DFT results

Formula  Symmetry  Functional  Result
cubic TiFeNiAl intermetallic  F-43m  OFR2  cell volume 195.9 Å³; number of atoms in the cell 16
monoclinic praseodymium manganese gallium germanide (Pr$_{3}$Mn$_{9}$Ga$_{2}$Ge$_{3}$)  Pm  GGA-PBE  cell volume (17 atoms) 296.8 Å³
LaNi4Sb3O12  P1  r²SCAN  cell volume (Z = 1) 231.4 Å³
SnSi4Ge5  I-4  PET-MAD-S 1.6 (machine-learned potential)  unit cell volume (20 atoms) 452.8 Å³; volume per atom 22.64 Å³
monoclinic bismuth telluride (Bi$_{2}$Te$_{5}$)  C2/m  r2SCAN+D3(BJ)  unit cell volume (14 atoms) 498.4 Å³
Si5C  P-6m2  HISS  volume of the conventional unit cell (Z = 2) 197.0 Å³; volume per atom 16.41 Å³
PrAlO3  R-3c  revTPSS  volume of the conventional unit cell (hexagonal axes) 322.5 Å³; number of formula units Z 6
monoclinic ordered CdS$_{0.5}$Se$_{0.5}$  Cm  BLYP  unit cell volume 237.0 Å³; number of atoms in the cell 8
orthorhombic Sc$_{2}$Mg intermetallic  Cmcm  r2SCAN+rVV10  unit cell volume (12 atoms) 285.2 Å³
hexagonal Ta$_{3}$NbC$_{2}$N$_{2}$  P-6m2  GGA-PBEsol  volume of the unit cell (8 atoms) 87.63 Å³
monoclinic Ge$_{3}$Si$_{4}$C$_{3}$  Cm  GGA-PBEsol  unit cell volume 282.3 Å³; number of atoms in the cell 20
tetragonal ScAlGeSe  I-4m2  TPSS  volume of the unit cell (Z = 4) 325.0 Å³; volume per atom 20.31 Å³
triclinic AlBrI$_{2}$  P-1  BEEF-vdW  unit cell volume 368.0 Å³; number of formula units Z 2
tetragonal Pb4SSeTe2  #99  r²SCAN  cell volume V (8 atoms) 253.6 Å³
Ba2Pd4Ga3Si  P-4m2  r²SCAN  volume of the conventional unit cell (10 atoms) 209.9 Å³; volume per atom 20.99 Å³
trigonal lithium strontium copper antimonide (LiSrCu$_{2}$Sb$_{2}$)  P-3m1  r²SCAN  unit cell volume (Z = 1) 129.1 Å³
SnTiO3  Amm2  r²SCAN  volume of the unit cell 126.9 Å³; number of atoms in the cell 10; volume per atom 12.69 Å³
Ni2GaBi  Pmc21  DFT-LDA  unit-cell volume 124.3 Å³; number of formula units Z 2
tetragonal ordered Mg$_{0.2}$Cd$_{0.8}$S  I-4m2  r²SCAN  unit cell volume (20 atoms) 496.3 Å³
monoclinic Ge$_{2}$TiTe$_{4}$  C2/m  DFT-LDA  conventional cell volume (Z = 2) 368.1 Å³
monoclinic ordered Zr$_{0.25}$Ti$_{0.75}$O$_{2}$  Cm  GGA-PBE  conventional cell volume 309.7 Å³; number of atoms in the cell 24
monoclinic HfZn$_{3}$AlGa$_{2}$ intermetallic  C2/c  PET-MAD-S 1.6 (machine-learned potential)  unit-cell volume (28 atoms) 498.3 Å³; volume per atom 17.80 Å³
Ti  Pm-3n  r²SCAN  volume of the unit cell 142.0 Å³; number of atoms in the cell 8; volume per atom 17.75 Å³
trigonal Ti$_{2}$Ta$_{6}$W intermetallic  P-3m1  r²SCAN  volume of the conventional unit cell (Z = 1) 157.9 Å³
hexagonal Ga$_{3}$AsSb$_{2}$  P6$_{3}$mc  HISS  unit cell volume (Z = 2) 315.3 Å³
monoclinic Ba$_{4}$Ge$_{2}$Se$_{4}$Te$_{3}$S  Pm  r²SCAN  unit cell volume (14 atoms) 471.0 Å³; volume per atom 33.64 Å³
monoclinic lead bismuth niobium oxide (Pb$_{2}$BiNbO$_{6}$)  C2/m  MACE-MPA-0 (machine-learned potential)  unit cell volume 311.1 Å³; number of formula units Z 2
hexagonal titanium tantalum aluminum carbide (Ti$_{2}$TaAlC$_{2}$)  P6$_{3}$mc  PET-OMat-S (machine-learned potential)  unit cell volume 155.9 Å³; number of formula units Z 2
InAsS  P21/m  PET-OMat-S (machine-learned potential)  unit-cell volume 136.5 Å³; number of formula units Z 2
tetragonal calcium tantalum oxide (CaTa$_{2}$O$_{6}$)  P4$_{2}$/mnm  MACE-MPA-0 (machine-learned potential)  volume of the conventional unit cell 233.3 Å³; number of atoms in the cell 18
monoclinic Zn$_{2}$HgPI$_{3}$  Pm  DFT-LDA  unit cell volume (7 atoms) 215.8 Å³
monoclinic Fe$_{5}$Co$_{6}$In intermetallic  C2/m  r²SCAN  unit-cell volume 288.8 Å³; number of formula units Z 2